Simulation summary

| formula | symmetry | system | method | remark | result |
|---|---|---|---|---|---|
| intermetallic RuAl5 | P-62m | - | r2SCAN | - | volume per atom 15 Å^3/atom |
| intermetallic VFe4 | I4/mmm | - | r2SCAN | doubtful | minimum optical phonon frequency ω_min at the Γ point (imaginary modes negative) 163.9 cm⁻¹ |
| hafnium zirconium iridium antimonide HfZrIr2Sb2 | P-4m2 | (110)-oriented surface | r2SCAN | - | specific surface energy 2.0 J m-2 |
| As2Te3(100)/SrCO3(100) interface | - | - | r2SCAN+rVV10 | - | work of separation 0.24 J m-2; closest atomic contact across the interface 3.28 angstrom; interfacial dipole shift -0.03 eV |
| erbium copper germanide Er3Cu4Ge4 | Immm | - | r2SCAN | - | hyperbolic bandwidth 0.00 eV; chroma in the L*a*b* color space 4; lightness index L* 73; colour coordinate a* 4; CIELAB yellow-blue coordinate b* -1; smallest eigenvalue of the plasma frequency tensor 2.59 eV |
| Ce2Ac3UN6 | C2/m | - | r2SCAN | - | number of electrons in occupied 2p states per N atom 3.8; N 2p-band center vs. EF (occupied states) -2.96 eV |
| CrNiRh2 | P4/mmm | - | r2SCAN | - | DOS(EF) 0.96 per eV per atom |
| lithium cadmium gallium sulfide LiCd2GaS4 | I-42m | - | r2SCAN | - | minimum optical phonon frequency ω_min at the Γ point (imaginary modes negative) 67.52 cm⁻¹; average high-frequency dielectric constant 4.957; n_avg (long-wavelength limit, mean over directions) 2.226; birefringence Δn (ne − no) 0.038 |